DFT results

HgSe [P42/mnm] by r2SCAN+rVV10 -> theoretical density 7.60 g/cm³, energy above the convex hull of competing phases 71 meV per atom, cohesive energy of the solid 1.91 eV per atom, total density of states (TDOS) at E_F 0.01 per eV per atom [measured: HgSe (F-43m): density 8.25 g/cm³ (300 K), cohesive energy 1.82 eV per atom (298 K)]
GeTa2O6 [Cc], electrons by HSE06 with spin–orbit coupling -> highest power factor normalised by the relaxation time at 300 K 17 ×10¹⁰ W/(m K² s), highest power factor normalised by the relaxation time at 600 K 23 ×10¹⁰ W/(m K² s), highest power factor normalised by the relaxation time at 900 K 26 ×10¹⁰ W/(m K² s)
Mo1 S1 Se1 [No. 164] by r2SCAN+rVV10 -> energy above the ground-state hull 10 meV per atom, cohesive energy of the solid 4.79 eV per atom, theoretical density 5.93 g/cm³
rubidium vanadium oxide Rb₂V₃O₈ [No. 100] by r2SCAN+U -> theoretical density 3.38 g/cm³, energy above the convex hull of competing phases -25 meV per atom
strontium manganese tin oxide Sr₂MnSnO₆ [No. 225] by r2SCAN+U -> mean Mn spin moment together with the spin it induces in its surroundings 3 Bohr magnetons
ytterbium magnesium germanide YbMgGe [No. 62] by DFT-r2SCAN -> 44 component of the elastic stiffness tensor in Voigt notation 43.8 GPa, 55 component of the elastic stiffness tensor in Voigt notation 42.4 GPa, 66 component of the elastic stiffness tensor in Voigt notation 54.2 GPa
lanthanum platinum antimonide La₃Pt₈Sb [No. 160] by DFT-r2SCAN -> ε_1 at 633 nm 6.4, absorptive part ε_2 of the complex permittivity for 633 nm light 23
HgAl4As4S [R3m], temperature: 300 by Boltzmann equation in PET-MAD, on a structure that the potential relaxed and DFT didn't -> coherence (tunnelling) conductivity normalised to total κ_L at 300 K (BTE, MLIP force constants) 1.00 %, Γ_4ph/Γ_total of heat-carrying modes (300 K, BTE, ML potential) 15.0 %, MLIP-BTE mean free path Λ_50 at 50% thermal conductivity accumulation at 300 K 37.1 nm, a-axis lattice thermal conductivity at 300 K (BTE, machine-learned potential) 12.57 W/mK, BTE-calculated LTC along the b axis at 300 K using a machine-learning force field (MLFF) 12.57 W/mK, c-axis lattice thermal conductivity at 300 K from the Boltzmann transport equation with a machine-learned potential 2.12 W/mK
Cs2Cu2MnCl6 [C2/m] by DFT-HSE06 -> maximum absolute local magnetic moment on Mn (atomic-sphere integration) 4.49 Bohr magnetons
NiAs-type SnCu [P63/mmc], +2% biaxial strain in the (0001) plane, other dimensions held by DFT-HSE06 -> softest optical mode frequency at q = 0 (negative if unstable) 91.15 1/cm
Mg4 O1 P2 [No. 139] by DFT-r2SCAN -> theoretical smallest direct band-gap energy E_g,dir 2.38 eV
B6 Mg4 O13 [No. 217] by r2SCAN with spin–orbit coupling -> VB spin splitting 0.00 meV, magnitude of the conduction-band spin splitting 0.00 meV